First-principles data

Compound	Space group	Theory	Result
LaAs2O4Br	No. 123	r2SCAN	conventional cell volume 125.2 Å³; number of formula units Z 1
auric chloride	No. 14	optB86b-vdW	unit-cell volume (16 atoms) 417.6 Å³
ordered RuGe0.125Si0.875	No. 8	MACE-MPA-0 (machine-learned potential)	volume of the unit cell 447.4 Å³; number of atoms in the cell 32
Bi2CmO4Cl	No. 123	r2SCAN	unit cell volume 139.0 Å³; number of atoms in the cell 8
Cu2HgSnS4	No. 121	HSE06	unit cell volume (16 atoms) 345.5 Å³; volume per atom 21.59 Å³
LiUN2	No. 141	r2SCAN	conventional cell volume 213.6 Å³; number of formula units Z 4
beta-YDS	-	PBEsol	unit cell volume 285.6 Å³; number of formula units Z 2
U2Ta	P6/mmm	PET-OMat-S (machine-learned potential)	cell volume V (3 atoms) 58.40 Å³; volume per atom 19.47 Å³
LiCu2P2	No. 139	PET-OMat-S (machine-learned potential)	unit cell volume (10 atoms) 143.7 Å³
silver gallium diselenide	No. 38	r2SCAN	cell volume 180.4 Å³; number of formula units Z 2
NaMgBN2	I-4m2	r2SCAN	unit-cell volume (10 atoms) 147.0 Å³; volume per atom 14.70 Å³
1T-ZrS2	P-3m1	PET-OMat-S+D3(BJ) (machine-learned potential)	unit-cell volume 65.47 Å³; number of atoms in the cell 3
omega-phase titanium	-	PET-OMAD-S (machine-learned potential)	unit-cell volume 49.36 Å³; number of atoms in the cell 3; volume per atom 16.45 Å³
copper(I) arsenide	No. 194	PBEsol	cell volume V 100.8 Å³; number of formula units Z 2
BaPdO2	P4/mmm	r2SCAN	cell volume (4 atoms) 63.56 Å³
ZrSe2	R-3m	r2SCAN+D3(BJ)	cell volume (hexagonal axes, Z = 3) 236.0 Å³; volume per atom 26.22 Å³
ReSTe	F-43m	PBEsol	volume of the unit cell 1009 Å³; number of atoms in the cell 48; volume per atom 21.03 Å³
Li3AcAs2	No. 164	N12-SX	volume of the conventional unit cell 119.9 Å³; number of atoms in the cell 6
ZrFe4Pd	F-43m	r2SCAN+rVV10	unit cell volume 330.0 Å³; number of atoms in the cell 24
RbCu3Te2	No. 164	r2SCAN	unit cell volume (6 atoms) 190.3 Å³
CoPt2Ni3	No. 156	EAM (force field)	cell volume 73.06 Å³; number of atoms in the cell 6
germanium oxide	No. 141	PBE	conventional cell volume (Z = 4) 134.8 Å³; volume per atom 11.23 Å³
Ca5Ni2	No. 15	r2SCAN	volume of the unit cell 803.6 Å³; number of formula units Z 4
KLiNb2O6	R3	PBE	cell volume V (hexagonal axes) 467.2 Å³; number of atoms in the cell 30